Calculated properties

Ce2Co2Zn in #64 by r²SCAN → unit cell volume 367.4 Å³, number of formula units Z 4
Lu2ZnNi2 in Immm by HISS → cell volume 174.8 Å³, number of formula units Z 2
AgCuCdSiSe4 in #82 by r²SCAN+rVV10 → unit cell volume 377.3 Å³, number of formula units Z 2, volume per atom 23.58 Å³
YbNi4As2 in P42/mnm by r²SCAN → conventional cell volume (14 atoms) 192.4 Å³, volume per atom 13.74 Å³